| Compound | Symmetry | Functional | Remark | Result |
|---|---|---|---|---|
| Pd5Te7 | C2/m, No. 12 | r2SCAN | - | unit cell volume (Z = 2) 585.1 Å³ |
| SbNbC2 | P63mc, No. 186 | PBE+D3(BJ) | - | unit cell volume 140.0 Å³; number of atoms in the cell 8; volume per atom 17.50 Å³ |
| La2Ag3Ni | Pmm2 | HSE06 | - | cell volume V (Z = 1) 144.0 Å³ |
| columbium | - | PBEsol | - | cell volume V 34.98 Å³; number of atoms in the cell 2; volume per atom 17.49 Å³ |
| lead(II) zirconate | R-3, No. 148 | SevenNet-l3i5 (machine-learned potential) | - | conventional cell volume (hexagonal axes) 523.7 Å³; number of formula units Z 6; volume per atom 17.46 Å³ |
| TiF3 | Pm-3m | r2SCAN | - | volume of the conventional unit cell (4 atoms) 60.19 Å³; volume per atom 15.05 Å³ |
| LiTlSnSb2 | P-4m2, No. 115 | MACE-MPA-0 (machine-learned potential) | - | conventional cell volume 180.2 Å³; number of formula units Z 1 |
| Tl4ScPu3S8 | R-3m, No. 166 | r²SCAN+rVV10 | - | unit cell volume (hexagonal axes) 1242 Å³; number of atoms in the cell 48 |
| Mg5Ge2Bi2 | Cmce, No. 64 | r2SCAN | - | volume of the conventional unit cell 821.5 Å³; number of formula units Z 4 |
| Si2O3F2 | Fdd2, No. 43 | r²SCAN+rVV10 | - | cell volume 791.3 Å³; number of formula units Z 8 |
| Hf3CuBe5 | Cmc21, No. 36 | r2SCAN | - | conventional cell volume (Z = 4) 484.2 Å³; volume per atom 13.45 Å³ |
| TaCoNi14 | Amm2, No. 38 | r2SCAN | - | unit-cell volume (32 atoms) 350.7 Å³ |
| LiAg4Zn4 | I4/mmm, No. 139 | r2SCAN | - | unit-cell volume 276.0 Å³; number of formula units Z 2 |
| rock-salt lead monotelluride | - | LDA | - | unit cell volume (Z = 4) 256.6 Å³; volume per atom 32.08 Å³ |
| NaOsO3 | R-3c, No. 167 | HSE06 | - | conventional cell volume (hexagonal axes, 30 atoms) 326.4 Å³ |
| orthorhombic potassium magnesium trichloride | - | r2SCAN | - | volume of the conventional unit cell (20 atoms) 481.8 Å³ |
| Sr3Sc2O5Cl2 | I4/mmm | r2SCAN | - | unit-cell volume 399.1 Å³; number of atoms in the cell 24 |
| BeCdSn2SbAs3 | Cm, No. 8 | HISS | - | volume of the unit cell 415.9 Å³; number of formula units Z 2 |
| LaNiRuGe2 | F222, No. 22 | BEEF-vdW | - | cell volume V (20 atoms) 370.2 Å³; volume per atom 18.51 Å³ |
| Sr2La2TaNbV2O12 | Pc, No. 7 | r²SCAN+U | - | volume of the conventional unit cell 513.6 Å³; number of formula units Z 2 |
| cesium trichlorocobaltate(II) | P63/mmc, No. 194 | PBEsol | - | unit-cell volume (10 atoms) 254.1 Å³; volume per atom 25.41 Å³ |
| Sr2TiSnO6 | I4/m, No. 87 | rigid-ion Morse (force field) | doubtful | volume of the unit cell 254.7 Å³; number of formula units Z 2 |
| Hf2TiOs | P4/mmm | BEEF-vdW | - | unit cell volume (4 atoms) 74.40 Å³ |
| gamma-dimagnesium silicate | - | PBE | - | unit cell volume (Z = 8) 539.7 Å³ |